Calculated properties

Rh [R3̄m, No. 166] by GFN1-xTB (tight binding) → unit cell volume (hexagonal axes) 129.0 Å³, number of atoms in the cell 9, volume per atom 14.33 Å³
Os₄LaCaB₄ [P4/mmm, No. 123] by r2SCAN+rVV10 → unit cell volume 159.6 Å³, number of atoms in the cell 10, volume per atom 15.96 Å³